| formula | space group | functional | average distance from Ta to its 8 nearest neighbors [Å] |
|---|---|---|---|
| Ta₃Nb₂Au | Cmmm, No. 65 | DFT (r2SCAN) | 2.847 |